Computed values

HSE06+BSE run on scandium vanadate (space group Cmcm) finished: exciton binding energy (lowest direct state) = 0.983 eV, excitation energy of the lowest-lying bright excitonic state = 3.773 eV, refractive index at λ = 589 nm from the Bethe–Salpeter equation = 2.193
HSE06+BSE run on SrCdH2O2F2 (space group Pm), at the lattice parameters of CaCdH2O2F2 finished: exciton binding energy (lowest direct state) = 1.051 eV, excitation energy of the lowest-lying bright excitonic state = 4.156 eV, refractive index at λ = 589 nm from the Bethe–Salpeter equation = 1.675
HSE06+BSE run on CsICl6 (space group R-3), -4.5% biaxial strain in the (0001) plane, other dimensions held finished: exciton binding energy (lowest direct state) = 1.342 eV, excitation energy of the lowest-lying bright excitonic state = 2.348 eV, absorption edge at α = 10 μm⁻¹ = 2.309 eV
HSE06+BSE run on HfZrO4 (space group Cmmm), +1.5% biaxial strain in the (100) plane, other dimensions held finished: exciton binding energy (lowest direct state) = 0.438 eV, refractive index at λ = 589 nm from the Bethe–Salpeter equation = 2.218
HSE06+BSE run on AgPF4 (space group P4/mmm) finished: exciton binding energy (lowest direct state) = 0.521 eV
G0W0+BSE run on K3AlF6 (space group Fm-3m), -1% biaxial strain in the (001) plane finished: exciton binding energy (lowest direct state) = 1.715 eV, refractive index at λ = 589 nm from the Bethe–Salpeter equation = 1.390 [experiment: unstrained K3AlF6 (I41/a): refractive index 1.377 (at 589 nm)]
G0W0+BSE run on YBO2Se (space group Cmc21) finished: exciton binding energy (lowest direct state) = 0.703 eV, excitation energy of the lowest-lying bright excitonic state = 3.998 eV, refractive index at λ = 589 nm from the Bethe–Salpeter equation = 2.068
HSE06+BSE run on CaBi2O6 (space group P-31m), +1% biaxial strain in the (10-10) plane (remark: doubtful: the reference from which the result counts may be unsound) finished: exciton binding energy (lowest direct state) = 0.549 eV
G0W0+BSE run on AlSBr (space group C2/m) finished: exciton binding energy (lowest direct state) = 0.845 eV, refractive index at λ = 589 nm from the Bethe–Salpeter equation = 1.885
HSE06+BSE run on magnesium orthosilicate (space group P-3m1) finished: exciton binding energy (lowest direct state) = 0.887 eV, reflectivity R(λ = 589 nm) = 6.463 %, RI at 589 nm = 1.682 [experiment: Mg2SiO4 (forsterite): refractive index 1.65 (at 589 nm, mean of principal indices)]
HSE06+BSE run on hafnium titanate (space group P-42_1m) finished: exciton binding energy (lowest direct state) = 0.649 eV, refractive index at λ = 589 nm from the Bethe–Salpeter equation = 2.374 [experiment: HfTiO4 (orthorhombic, Pbcn): refractive index 2.08 (film, at 550 nm, as deposited, XPS Hf:Ti 0.48:0.52)]
HSE06+BSE run on SbNS2F6 (space group C2/m), at 4 GPa finished: exciton binding energy (lowest direct state) = 3.130 eV
HSE06+BSE run on rubidium bromide (space group P6_3/mmc) finished: exciton binding energy (lowest direct state) = 0.791 eV, excitation energy of the lowest-lying bright excitonic state = 4.319 eV, refractive index at λ = 589 nm from the Bethe–Salpeter equation = 1.774 [experiment: RbBr (NaCl structure, Fm-3m): refractive index 1.5528 (at 589 nm, 298 K)]
HSE06+BSE run on CuAlSiO4 (space group I-4) finished: exciton binding energy (lowest direct state) = 0.933 eV
HSE06+BSE run on Sr3V2O8 (space group R-3m) finished: exciton binding energy (lowest direct state) = 1.929 eV, excitation energy of the lowest-lying bright excitonic state = 3.560 eV, refractive index at λ = 589 nm from the Bethe–Salpeter equation = 2.025
HSE06+BSE run on ZnGaF5 (space group Immm), uniaxially strained by +3% along [100], zero transverse strain finished: exciton binding energy (lowest direct state) = 1.246 eV, refractive index at λ = 589 nm from the Bethe–Salpeter equation = 1.535